Calculated properties

GGA-PBEsol run on rhombohedral erbium indium sulfide (Er2In2S) [R-3m] finished: unit cell volume (hexagonal axes) = 384.0 Å³, number of formula units Z = 3
r²SCAN run on hexagonal B9CuIN9 [P-6] finished: unit cell volume (Z = 1) = 235.8 Å³, volume per atom = 11.79 Å³
GAM run on hexagonal strontium nickel copper antimonide (Sr2NiCuSb2) [P-6m2] finished: unit cell volume (Z = 1) = 163.5 Å³
MACE-MPA-0 (machine-learned potential) run on La2CrMnS6 [Fm-3m] finished: unit cell volume = 826.1 Å³, number of formula units Z = 4
PET-OMat-S+D3(BJ) (machine-learned potential) run on HfZr3S8 [P-3m1] finished: unit cell volume = 260.9 Å³, number of formula units Z = 1, volume per atom = 21.74 Å³
LDA run on C15 LaNi2 finished: unit cell volume = 366.6 Å³, number of formula units Z = 8
r²SCAN run on tetragonal Cd-Sn-Bi compound CdSnBi2 [I-42d] finished: unit cell volume = 612.3 Å³, number of formula units Z = 4
r²SCAN run on tetragonal Ba-Mg-Hg compound BaMg6Hg2 [P4/mmm] finished: unit cell volume (9 atoms) = 232.7 Å³
PET-OMat-S (machine-learned potential) run on hexagonal La-Pd-Al compound LaPd2Al3 [P6/mmm] finished: unit cell volume (Z = 1) = 112.7 Å³
r²SCAN+rVV10 run on orthorhombic Ba-Th-Ir-Pt compound BaTh4IrPt4 [Cmcm] finished: unit cell volume = 998.8 Å³, number of atoms in the cell = 40
PET-MAD-S 1.6 (machine-learned potential) run on monoclinic Cd2SeSn2Te3 [C2/m] finished: unit cell volume = 463.4 Å³, number of formula units Z = 2
LDA run on rhombohedral CuO2Sc finished: unit cell volume (hexagonal axes, 12 atoms) = 146.8 Å³, volume per atom = 12.23 Å³
r²SCAN+rVV10 run on trigonal Li-Zn-In-Bi compound LiZnIn3Bi4 [P3m1] finished: unit cell volume = 291.6 Å³, number of formula units Z = 1, volume per atom = 32.40 Å³
HSE06 run on monoclinic Ca2InLaS3Se [Pm] finished: unit cell volume (8 atoms) = 210.7 Å³, volume per atom = 26.33 Å³
GGA-PBE run on tetragonal silver selenide (Ag2Se) [I-4m2] finished: unit cell volume (30 atoms) = 1372 Å³
AM05 run on rock-salt SrO [Fm-3m] finished: unit cell volume = 135.5 Å³, number of formula units Z = 4